DFT results

Within DFT-HSE06, a Si_{As} center in rhombohedral CaGa₂As₂ (R3̄m, No. 166) is found to have an acceptor ionization energy (0/-) of 0.00 eV and an acceptor level (0/-) below E_c of 0.40 eV.
hexagonal Ba₄SrRu₃O₁₂ (P6₃mc, No. 186) was studied in DFT-r2SCAN, where its effective DOS N_v (T = 300 K) equals 1.5e+20 cm^-3, its splitting between the top valence band and the next same-spin band equals 0.00 eV and its energy distance to the opposite-spin VBM equals 0.20 eV.
Within DFT-r2SCAN, the (101̄0) face of trigonal Nd₃MgIn₂ (P3̄m1, No. 164) is found to have an electron work function of 3.25 eV.
cubic IrSn₂ (Fm3̄m, No. 225) was studied in DFT-r2SCAN, where its formation energy from the elements equals -0.30 eV/atom.